Ni3Sn4 with Al on 5 of 12 Sn sites; DFT (r2SCAN) (remark: it fails the test of stability); volume change on formation from the elements -7.11 %; heat of formation (ΔH_form) -0.300 eV/atom; energy relative to the lowest-energy decomposition products 0.13 eV/atom
PdSn2 with Cu on 2 of 8 Pd sites and Pb on 2 of 16 Sn sites; DFT (r2SCAN); volume change on formation from the elements -5.40 %; heat of formation (ΔH_form) -0.2855 eV/atom; energy relative to the lowest-energy decomposition products 0.0377 eV/atom
NiSb2 with 2 of 8 Ni atoms replaced by Co and 3 of 16 Sb atoms by Bi; DFT (r2SCAN) (remark: it fails the test of stability); volume change on formation from the elements -15.2 %; heat of formation (ΔH_form) -0.127 eV/atom; energy relative to the lowest-energy decomposition products 0.053 eV/atom
AgIn with Zn on 1 of 10 In sites; DFT (r2SCAN) (remark: it fails the test of stability); volume change on formation from the elements -3.51 %; heat of formation (ΔH_form) -0.01005 eV/atom; energy relative to the lowest-energy decomposition products 0.038 eV/atom
solid Ni3Sn; DFT (r2SCAN); volume change on formation from the elements -15.2 %; heat of formation (ΔH_form) -61.2 kJ/mol; energy relative to the lowest-energy decomposition products 2.92 kJ/mol
CuSn with Au on 5 of 10 Cu sites; DFT (r2SCAN); volume change on formation from the elements -1.78 %; heat of formation (ΔH_form) -0.142 eV/atom; energy relative to the lowest-energy decomposition products -0.013 eV/atom
NiSn with Pb on 4 of 10 Sn sites; DFT (r2SCAN) (remark: it fails the test of stability); volume change on formation from the elements -10.6 %; heat of formation (ΔH_form) -0.131 eV/atom; energy relative to the lowest-energy decomposition products 0.069 eV/atom
Au5Zn8 with Pt on 2 of 10 Au sites and Sn on 2 of 16 Zn sites; DFT (r2SCAN) (remark: it fails the test of stability); volume change on formation from the elements -1.46 %; heat of formation (ΔH_form) -0.218 eV/atom; energy relative to the lowest-energy decomposition products 0.058 eV/atom